First-principles data

## SrSb2O4 in R-3m
PET-MAD-S 1.6+D3(BJ) (machine-learned potential) results
volume of the conventional unit cell (hexagonal axes, Z = 3): 377.6 Å³

## GeS in R3m
rVV10 results
cell volume (hexagonal axes, Z = 3): 131.2 Å³
volume per atom: 21.86 Å³

## WC-type MoC
WC results
unit cell volume (2 atoms): 20.43 Å³

## Pd2CuBe in Fm-3m
PBEsol results
unit cell volume: 193.4 Å³
number of formula units Z: 4

## hcp Os
r2SCAN results
conventional cell volume: 28.00 Å³
number of atoms in the cell: 2

## Rb$_{2}$TeS in Pnma
r2SCAN results
unit cell volume: 594.4 Å³
number of formula units Z: 4
volume per atom: 37.15 Å³

## LiThIr$_{4}$ in F$\bar{4}$3m
r2SCAN results
volume of the conventional unit cell: 420.7 Å³
number of atoms in the cell: 24
volume per atom: 17.53 Å³

## D019 TiAl$_{3}$
PBE results
unit cell volume: 127.0 Å³
number of formula units Z: 2